Computed values

We ran DFT-HSE06 on MgZn$_{7}$O$_{8}$ (P3m1) and found that its calculated band-gap energy is 2.8 eV.